Calculated properties

According to r2SCAN meta-GGA, ZnP₄ in P2₁/c, monoclinic (remark: has imaginary modes; without LO-TO splitting) has a highest Γ-point phonon frequency of 486 cm-1.
At the r2SCAN+rVV10 level, C₈H₄CuN₂O₄ in Pnma, orthorhombic shows a shear modulus G of 10.1 GPa, a Young's modulus E of 27.7 GPa, a Poisson ratio (ν) of 0.36, a ρ_calc of 2.28 g cm⁻³, a B of 30.8 GPa and a universal anisotropy factor A_U of 27.
At the r2SCAN meta-GGA level, La₅Ir₂Zn₅ in C2/m, monoclinic shows a stiffness coefficient c46 of 6.1 GPa.
At the r2SCAN+rVV10 and r2SCAN level, IrSbSe₄ in C2/m, monoclinic shows a frequency of the strongest IR mode of 162 cm-1, an IR intensity of the most intense mode of 257 km/mol, a sum of IR intensities of 780 km/mol and an ω_LO,max of 243 cm-1.
According to r2SCAN meta-GGA, Fe2CoSi in Immm has a nearest-neighbour Co–Si distance of 2.42 Å and a nearest-neighbour spacing d(Fe–Fe) of 2.42 Å.
At the r2SCAN meta-GGA level, Ba₂SrPt in Pnna, orthorhombic shows a ΔE_f of -0.58 eV atom⁻¹.
According to r2SCAN meta-GGA, Ni3RuAl4 in P4/mmm (remark: metallic, and in good metals electrons carry most of the heat) has a bulk-to-shear modulus ratio of 1.92, a longitudinal acoustic velocity of 6.91 km/s, a sound velocity v_T (shear mode) of 3.83 km/s, a mean acoustic wave velocity of 4.27 km/s, a Debye temperature of 552 K and a theoretical minimum κ_L of 1.5 W/mK.
According to r2SCAN meta-GGA, a Ga-for-Si substitution adjacent to the O interstitial in 4H-SiC in P6₃mc, hexagonal has a (+/0) charge transition level above the VBM of 0.20 eV, an acceptor ionization energy (0/−) of 1.26 eV and a (−/3−) charge transition level above the VBM of 2.33 eV.
At the r2SCAN+U+rVV10 level, ordered Rb₀.₅Na₀.₅FeCl₄ in C2/m, monoclinic shows a nearest-neighbour Fe–Cl distance of 2.19 Å, a nearest-neighbour Na–Cl distance of 2.72 Å and a nearest-neighbour Rb–Cl distance of 3.28 Å.
According to HSE06 hybrid DFT, Ba₂CuAs₃ in Fmmm, orthorhombic has a computed band gap of 0.00 eV.
At the r2SCAN with HSE06 band edges level, a Mg-for-Al substitution in CaAl₂SiO₆ in Cc, monoclinic (4a site (0.01, 0.41, 0.52), most favorable growth conditions for the defect) shows a midgap formation energy of -0.22 eV.
According to HSE06 hybrid DFT, monoclinic LaMn₇O₁₂ has an effective mass of electrons of 0.83 m0.
At the r2SCAN+rVV10 level, InGa₅N₅As in P3m1, trigonal shows a density of states within about 0.4 eV of the Fermi energy of 0.094 states/eV per atom.
At the r2SCAN meta-GGA level, YbMn₂Ge₂ in I4/mmm, tetragonal shows a computed E_g^SOC of 0.00 eV.
At the r2SCAN meta-GGA level, VRuB₂ in Pmc2₁, orthorhombic shows a compression modulus of 280 GPa.
According to r2SCAN meta-GGA, Gd₅Sn₄ in Pnma, orthorhombic has a number of electrons in occupied 5d states per Gd atom of 2.1, an E_F-referenced center of mass of the occupied Gd 5d partial DOS of -1.78 eV, a number of electrons in occupied 4f states per Gd atom of 7.0, an E_F-referenced center of mass of the occupied Gd 4f partial DOS of -5.59 eV, a number of electrons in occupied 5s states per Sn atom of 1.3 and an E_F-referenced center of mass of the occupied Sn 5s partial DOS of -7.34 eV.
At the DFT (PBEsol) level, CsBrF2 in Pnnm (remark: doubtful) shows an effective mass of electrons of 2.33 m0.
At the r2SCAN meta-GGA level, K₃Cr₄O₁₂(PO₄) in Cc, monoclinic shows a nearest-neighbour P–O distance of 1.52 Å, a nearest-neighbour Cr–O distance of 1.59 Å and a nearest-neighbour K–O distance of 2.66 Å.
At the r2SCAN meta-GGA level, Ba₃Pt₄Au₁₁ in P-62m, hexagonal shows a ρ_calc of 14.51 g cm⁻³, a decomposition energy ΔE_d (compound minus competing phases) of 18 meV per atom, a crystal binding energy relative to isolated atoms of 4.18 eV atom⁻¹ and a density of states at the Fermi level of 0.22 per eV per atom.
At the r2SCAN+rVV10 level, ScRh₃ (100) (Pm-3m) on top of BaO (100) (Fm-3m), lattice match 2 (remark: this method failed a lab check: work of separation) shows a work of separation (WoS) of 1.24 J/m^2.
At the r2SCAN+rVV10 level, Pt (100) (Fm-3m) on top of Hg₃S₂Cl₂ (100) (I2₁3) shows a closest atomic contact across the interface of 2.26 Å and an interface dipole of 1.11 eV.
At the r2SCAN meta-GGA level, V₄Ga₂N in I4₁/amd, tetragonal shows a magnetization M of 0.34 μ_B/atom.
At the HSE06 hybrid DFT level, BeHg₂ZnTe₄ in R3m, rhombohedral ((10-10)-plane biaxial strain: -1.2%) shows a computed band gap of 0.85 eV.
According to HSE06 hybrid DFT, a neutral O vacancy (4-fold site) in CaCr2HfO6 in R3 (40-atom cell) has a computed widest gap in the density of states around E_F of 2.865 eV, a computed highest occupied to lowest unoccupied eigenvalue gap of 2.865 eV, a net magnetic moment of the simulation cell (spin only) of 0.000 Bohr magnetons and a largest local spin magnetic moment μ_spin of 2.929 Bohr magnetons.